DFT results

When ordered Si0.5Sn0.5O2 (space group Cmmm) is calculated with r2SCAN+D3(BJ), the unit-cell volume (12 atoms) is 117.4 Å³.
When Ge2I6Zn (space group P-3m1) is calculated with r2SCAN+rVV10, the unit-cell volume (Z = 1) is 308.2 Å³.
When Mg3SSe2 (space group Imm2) is calculated with DFT-LDA, the unit-cell volume (Z = 2) is 296.3 Å³.
We ran DFT (PBEsol) on Ag5AlPd (space group P1) and found that its unit-cell volume is 112.1 Å³ and its number of formula units Z is 1.
We ran EAM (force field) on MoPt3 (space group R-3m) and found that its unit-cell volume (hexagonal axes) is 182.2 Å³ and its number of atoms in the cell is 12.
When AlPd7 (space group Fm-3m) is calculated with DFT (PBEsol), the unit-cell volume is 460.9 Å³ and the number of atoms in the cell is 32.
When CaYZn2 (space group Fm-3m) is calculated with rMS-RPBEl, the unit-cell volume (Z = 4) is 383.6 Å³.
When titanium (space group Im-3m) is calculated with CHGNet 0.3.0 (machine-learned potential), the unit-cell volume (2 atoms) is 34.97 Å³ and the volume per atom is 17.48 Å³.